According to PBE+D3(BJ), AuSbS2 [P4mm] has a volume of the unit cell of 86.10 Å³, a number of formula units Z of 1 and a volume per atom of 21.53 Å³.

At the r2SCAN level, NbZrCu2 [P4mm] shows a unit cell volume (Z = 1) of 64.60 Å³.

At the r²SCAN+rVV10 level, NaSr4GaAs2Te3 [C2/c] shows a volume of the conventional unit cell of 2764 Å³ and a number of formula units Z of 8.

At the rev-vdW-DF2 level, GeSi3O8 [Cmmm] shows a unit cell volume (24 atoms) of 201.8 Å³ and a volume per atom of 8.409 Å³.

At the r²SCAN+rVV10 level, Ga2GeSe [P-4m2] shows a unit cell volume of 93.88 Å³ and a number of formula units Z of 1.

At the r2SCAN level, wurtzite-stannite Cu2ZnSnS4 shows a unit cell volume (16 atoms) of 317.3 Å³.

At the MACE-MPA-0 (machine-learned potential) level, rhombohedral BaBiO3 [R-3] shows a volume of the conventional unit cell (hexagonal axes, Z = 6) of 515.7 Å³ and a volume per atom of 17.19 Å³.

At the EAM (force field) level, Mg2NiCu3 [R-3m] shows a volume of the unit cell (hexagonal axes, 18 atoms) of 272.0 Å³ and a volume per atom of 15.11 Å³.